Computed values

1. C7H11ClN2O2S in P-1: r2SCAN+rVV10 distance to the next valence band 0.10 eV
2. R-3m PtCoO2(0001) on R-3 Y6WO12(10-11): r2SCAN+rVV10 with HSE06 band edges (remark: this method failed a lab check: a barrier's change between two metals on one substrate) electron barrier 1.17 eV, hole barrier 3.25 eV
3. hexagonal LaNiSb in No. 186: r²SCAN electrons per atom (filled shells, La 5d) 2.1, band centre from the Fermi level (filled shells, La 5d) -2.51 eV, electrons per atom (filled shells, La 4f) 0.2, band centre from the Fermi level (filled shells, La 4f) -1.65 eV, electrons per atom (filled shells, Ni 3d) 9.0, band centre from the Fermi level (filled shells, Ni 3d) -1.54 eV
4. orthorhombic LaTiAsO2 in No. 63: r²SCAN permittivity at 633 nm (ε1) 9.2, permittivity at 633 nm (ε2) 6.8